Computed values

At the RPBE level, an orthorhombic La7In3O2(010) slab in No. 65 (remark: on (010), next to La) shows a barrier to splitting gaseous N2 in RPBE of 0.49 eV and a barrier to splitting adsorbed N2 in RPBE of 0.52 eV.
According to r2SCAN, tetragonal CrCo7 in No. 123 has a magnetic moment of 1.86 μB/atom.
According to r2SCAN+rVV10, tetragonal BaCuAgSb2 in No. 119 has a quadrupole coupling size (Cu) of 3.52 MHz, a highest NQR line (Cu) of 1.76 MHz, a field gradient Vzz (Ag) of -1.21 ×10²¹ V/m², a field gradient's asymmetry (Ag) of 0.00, a field gradient Vzz (Sb) of 30.1 ×10²¹ V/m² and a field gradient's asymmetry (Sb) of 0.06.
According to r2SCAN, orthorhombic ScFe6Al6 in No. 71 has a states at the Fermi level of 0.43 per eV per atom.
According to r2SCAN, Y8Mg2In in C2/m has a shear modulus of 28.3 GPa, a Young's modulus of 69.9 GPa, a Poisson ratio of 0.24, a density of 4.43 g/cm³, a hydrostatic bulk modulus of 44.2 GPa and a universal anisotropy index of 1.4.
At the r2SCAN level, Hf3TiRh2 in P4/mmm shows a formation energy of -0.62 eV/atom.
According to r2SCAN, tetragonal Hf3Co2Cu2Bi4 in No. 115 has a magnetic moment of 0.00 μB/atom.
At the r2SCAN+rVV10 level, Ca4Mg[B4O6(OH)6](CO3)2 in C2/m shows an electrons per atom (filled shells, O 2p) of 5.0 and a band centre from the valence band top (filled shells, O 2p) of -2.94 eV.
At the r2SCAN+U level, an oxygen interstitial in monoclinic BaSr11Fe8O24 in No. 8 shows a volume that one added O atom takes up of 0.0 Å³, a change of the cell's net moment with one O atom added of 0.99 μB and a size of the change of volume on adding one O atom of 0.0 Å³.
At the HSE06 + spin-orbit coupling level, electrons in CdZn2S3 in Cc shows a Seebeck coefficient at 300 K (doping 1e+18 per cm³) of -284 μV/K, a Seebeck coefficient at 300 K (doping 1e+19 per cm³) of -114 μV/K and a Seebeck coefficient at 300 K (doping 1e+20 per cm³) of -30 μV/K.
According to r2SCAN+rVV10 with HSE06 band edges, a nitrogen-on-phosphorus substitution in orthorhombic GeP2 (germanium diphosphide) in No. 55 (4h position, fractional coordinates 0.05, 0.9, 0.5, optimal growth conditions for forming this defect) has a formation energy with Fermi level in mid gap of 1.38 eV.
At the r2SCAN+rVV10 level, tetragonal AgAu2AlTe4 in No. 121 shows a unscreened plasma energy of free electrons of 3.32 eV, a least unscreened plasma energy over polarisations of 3.09 eV, a lowest plasmon of 1.87 eV, a width of clear window above plasmon of 0.00 eV, a sunlight absorbed by an opaque piece of 56 % and a daylight through a 10 nm film of 84 %.